DFT results

According to DFT (r2SCAN), hexagonal KPuO5C in P63/mmc, hexagonal has a C_V at 50 K of 38.4 J/(mol K), a C_V at 100 K of 80.0 J/(mol K), a C_V at 200 K of 119.2 J/(mol K), a C_V at 298 K of 140.0 J/(mol K), a C_V at 600 K of 172.8 J/(mol K) and a C_V at 1000 K of 188.0 J/(mol K).

According to r²SCAN+rVV10, cubic Ca3AsBr3 in Pm-3m, cubic has a C_V at 50 K of 69.3 J/(mol K), a C_V at 100 K of 126.7 J/(mol K), a C_V at 200 K of 159.6 J/(mol K), a C_V at 298 K of 167.3 J/(mol K), a C_V at 600 K of 172.9 J/(mol K) and a C_V at 1000 K of 174.3 J/(mol K).

At the DFT (r2SCAN) level, cubic MgBa2TeO6 in Fm-3m, cubic shows a C_V at 50 K of 33 J/(mol K), a C_V at 100 K of 89 J/(mol K), a C_V at 200 K of 163 J/(mol K), a C_V at 298 K of 199 J/(mol K), a C_V at 600 K of 234 J/(mol K) and a C_V at 1000 K of 244 J/(mol K).

According to r²SCAN+rVV10, monoclinic SbSe2 in C2/m, monoclinic has a C_V at 50 K of 35.1 J/(mol K), a C_V at 100 K of 57.3 J/(mol K), a C_V at 200 K of 69.3 J/(mol K), a C_V at 298 K of 72.3 J/(mol K), a C_V at 600 K of 74.1 J/(mol K) and a C_V at 1000 K of 74.7 J/(mol K).

According to DFT (r2SCAN), tetragonal GeSiS4 in I-4, tetragonal has a C_V at 50 K of 30.0 J/(mol K), a C_V at 100 K of 65.4 J/(mol K), a C_V at 200 K of 107.4 J/(mol K), a C_V at 298 K of 126.6 J/(mol K), a C_V at 600 K of 142.8 J/(mol K) and a C_V at 1000 K of 147.0 J/(mol K).

At the DFT (r2SCAN) level, H-type La2Si2O7 shows a C_V at 50 K of 33 J/(mol K), a C_V at 100 K of 85 J/(mol K), a C_V at 200 K of 152 J/(mol K), a C_V at 298 K of 191 J/(mol K), a C_V at 600 K of 244 J/(mol K) and a C_V at 1000 K of 262 J/(mol K).

According to DFT (r2SCAN), Ta3Co5B2 in P4/mbm has a C_V at 50 K of 40 J/(mol K), a C_V at 100 K of 115 J/(mol K), a C_V at 200 K of 187 J/(mol K), a C_V at 298 K of 215 J/(mol K), a C_V at 600 K of 240 J/(mol K) and a C_V at 1000 K of 246 J/(mol K).

According to DFT (r2SCAN), rhombohedral SnGa2SrO6 in R-3, rhombohedral has a C_V at 50 K of 29 J/(mol K), a C_V at 100 K of 76 J/(mol K), a C_V at 200 K of 151 J/(mol K), a C_V at 298 K of 192 J/(mol K), a C_V at 600 K of 232 J/(mol K) and a C_V at 1000 K of 243 J/(mol K).